DFT results

r2SCAN gives Y2Pt (space group Pnma) a shortest Y–Pt distance of 2.81 Å.
r2SCAN+rVV10 predicts that Sr2Ca3As4 (space group P2_1/c) has a distance between nearest arsenic atoms of 2.53 Å, a shortest Ca–As distance of 2.88 Å and a shortest Sr–As distance of 3.07 Å.
r2SCAN gives Ni2PdSe4 (space group Fd-3m) a shortest Ni–Se distance of 2.41 Å and a shortest Pd–Se distance of 2.44 Å.
r2SCAN predicts that Mn2Zn6Ge (space group C2/m) has a shortest Mn–Ge distance of 2.61 Å and a distance between nearest zinc atoms of 2.62 Å.